MgRhBi (space group P42/mnm) by r²SCAN+rVV10 -> net magnetization 0.00 μB/atom
AgO (space group I41/a, No. 88) by r²SCAN + SOC (remark: The undoped crystal's own electrons and holes change the coefficient by 10 μV/K or more up to 10¹⁹ per cm³ at 300 K, up to 10²⁰ at 600 K and up to 10²¹ at 900 K, and the second set's often at heavier doping and lower temperature too. Those values, of which some even have their sign reversed, hang on the gap, and on giving electrons and holes the same relaxation time. r2SCAN usually makes a gap too narrow. HSE06 gives these bands a gap of 0.89 eV) -> intrinsic thermopower at room temperature -134 uV/K, intrinsic thermopower at 600 K -51 uV/K, intrinsic thermopower at 900 K -15 uV/K
Ca2AsI (space group R-3m, No. 166) by r²SCAN + SOC -> Seebeck coefficient at zero doping and 900 K with 1/τ(E) ∝ DOS(E) -880 uV/K
In2CuAgSe4 (space group I-42m, No. 121) by GW (G₀W₀@HSE06) -> QP renormalization factor Z_VBM 0.73, QP weight at the CBM 0.77
Sr(001)/litharge-structured SnO(001) stack by r²SCAN+rVV10 -> interfacial distance 2.98 Å
amorphous As9Se91 (at.%) by r²SCAN+rVV10 (remark: a learned potential made the glass) -> mean Born charge of As 1.58 e, mean Born charge of Se -0.14 e
a-SiO2/InP stack by dielectric-dependent PBE0 (remark: a learned potential made the glass; this method failed its lab check) -> calculated band gap of the dielectric 9.830 eV
GaLiTe2 (space group R-3m, No. 166) by HSE06 -> lowest zone-centre optic mode frequency (negative when imaginary) 13.94 cm-1
C15H18O3S (space group P21, No. 4) by r²SCAN+rVV10 -> formation energy -0.18 eV per atom
CuCsBrCl (space group Cmcm, No. 63) by r²SCAN+rVV10 -> electron density-of-states effective mass 0.35 mₑ, effective density of states in the conduction band at room temperature 5.2e+18 cm^-3, CB1–CB2 separation 1.34 eV, hole effective mass 3.5 mₑ, m*_DOS,h 5.2 mₑ, N_V (300 K) 3e+20 cm^-3
Nd2O2(CN2) (space group P-3m1), electrons by r²SCAN + SOC -> thermoelectric power at 600 K and a carrier density of 1e+18 cm⁻³ -703 uV/K, thermoelectric power at 600 K and a carrier density of 1e+19 cm⁻³ -504 uV/K, thermoelectric power at 600 K and a carrier density of 1e+20 cm⁻³ -308 uV/K, thermoelectric power at 600 K and a carrier density of 1e+21 cm⁻³ -124 uV/K
Mn (space group P63/mmc, No. 194) by LDA -> calculated bandgap 0.00 eV; vs measured: Mn (phase not stated): band gap = 0 eV (a metal, no gap)
In3Pd2CoMg3 (space group P-62m, No. 189) by r2SCAN -> cobalt 3d density of states at the Fermi energy per eV per cobalt atom 0.83, palladium 4d density of states at the Fermi energy per eV per palladium atom 0.097, indium 5s density of states at the Fermi energy per eV per indium atom 0.062, indium 5p density of states at the Fermi energy per eV per indium atom 0.34
AuLiI3 (space group P-1, No. 2) by r²SCAN+rVV10 -> mean atomic volume 33.4 Å³ per atom
HfVMo2N4 (space group P3m1), +0.5% biaxial strain in the (0001) plane by r2SCAN -> elastic strain energy 0.840 meV per atom, average in-plane stress (tensile positive) 2.817 GPa
CoMgPbF6 (space group P-31c, No. 163) by r²SCAN+U -> energy above the convex hull 25 meV per atom, calculated density 5.23 g/cm³, ΔH_f (incl. SOC) -2.862 eV per atom